Calculated properties

With PBEsol, we obtain for Mg2InSbO6 (space group R3) a conventional cell volume (hexagonal axes, 30 atoms) of 338.0 Å³.
Calculations on CsBr3 (space group R-3m) with PBEsol yield a unit cell volume (hexagonal axes) of 680.1 Å³ and a number of formula units Z of 3.
With LDA, we obtain for the Na-In compound NaIn (space group Pm-3m) a volume of the conventional unit cell (2 atoms) of 48.15 Å³.
With optB88-vdW, we obtain for TiCl4 (titanium chloride) (space group P2/c) a cell volume of 246.0 Å³ and a number of formula units Z of 2.
With rev-vdW-DF2, we obtain for Pb3O4 (lead oxide) (space group P42/mbc) a cell volume V of 532.8 Å³ and a number of atoms in the cell of 28.
Calculations on LiGaSnF6 (lithium gallium tin fluoride) (space group P312) with r2SCAN yield a volume of the conventional unit cell (9 atoms) of 118.2 Å³.
Calculations on Ta3PtN (space group Pmmm) with r2SCAN yield a unit cell volume of 73.88 Å³ and a number of atoms in the cell of 5.
Calculations on NaCuGaS3 (sodium copper gallium sulfide) (space group Imm2) with PBE yield a conventional cell volume of 224.7 Å³ and a number of formula units Z of 2.
Calculations on Hf7N8 (space group Fm-3m) with r2SCAN yield a cell volume V of 729.6 Å³ and a number of formula units Z of 4.
Calculations on Ga4TeSe2S (space group P3m1) with PBE+D3 yield a unit cell volume of 206.3 Å³, a number of formula units Z of 1 and a volume per atom of 25.79 Å³.
Calculations on ScBr3 (scandium bromide) (space group P63/mcm) with r2SCAN+rVV10 yield a unit cell volume of 249.4 Å³ and a number of atoms in the cell of 8.
With HSE06, we obtain for TlLu6Sc5O18 (space group Cm) a volume of the conventional unit cell (60 atoms) of 790.8 Å³.
Calculations on Ba2Sb (barium antimonide) (space group I4/mmm) with r2SCAN+SOC yield a unit-cell volume of 521.4 Å³ and a number of formula units Z of 4.
Calculations on Hf9Re3FeSb (hafnium rhenium iron antimonide) (space group P63/mmc) with PBE yield a unit cell volume of 564.8 Å³, a number of formula units Z of 2 and a volume per atom of 20.17 Å³.
With r2SCAN+U+rVV10, we obtain for Cs3V2Br9 (space group P63/mmc) a unit cell volume of 912.5 Å³ and a number of formula units Z of 2.
Calculations on GdAuSb2 (space group P4/nmm) with PBEsol yield a volume of the conventional unit cell of 188.0 Å³, a number of atoms in the cell of 8 and a volume per atom of 23.50 Å³.
With r2SCAN, we obtain for palmierite-type Ba3Nb2O8 (space group R-3m) a volume of the conventional unit cell (hexagonal axes) of 679.8 Å³ and a number of atoms in the cell of 39.
With rVV10, we obtain for C14H10Cl4FeO2S7 (space group P-1) a unit cell volume of 1067 Å³ and a number of atoms in the cell of 76.
With PBEsol, we obtain for TiS (titanium sulfide) (space group P-6m2) a unit cell volume of 28.65 Å³ and a number of formula units Z of 1.
Calculations on trigonal Rb2GeF6 with RPBE yield a unit-cell volume of 166.8 Å³ and a number of formula units Z of 1.
With PBEsol, we obtain for YScLa2O6 (space group P21/c) a unit cell volume of 280.3 Å³ and a number of formula units Z of 2.
Calculations on Y2O3 (yttrium oxide) (space group R3m) with r2SCAN yield a volume of the conventional unit cell (hexagonal axes) of 227.8 Å³, a number of atoms in the cell of 15 and a volume per atom of 15.18 Å³.
With PBEsol+D3(BJ), we obtain for Li2TeIBr5 (space group Cm) a conventional cell volume (Z = 2) of 474.3 Å³.
With TM, we obtain for the Ru-Ni-Al compound RuNi3Al4 (space group P4/mmm) a cell volume V of 96.66 Å³ and a number of atoms in the cell of 8.